DFT results

At the r2SCAN + spin-orbit coupling level, AlGeTe3 in P-31m (remark: The undoped crystal's own electrons and holes change the coefficient by 10 μV/K or more up to 10¹⁸ per cm³ at 900 K, and the second set's often at heavier doping and lower temperature too. Those values hang on the gap, and on giving electrons and holes the same relaxation time. r2SCAN usually makes a gap too narrow. HSE06 gives these bands a gap of 1.39 eV) shows an intrinsic carrier concentration at 600 K of 1.1e+15 cm⁻³ and an intrinsic carrier concentration at 900 K of 1.3e+17 cm⁻³.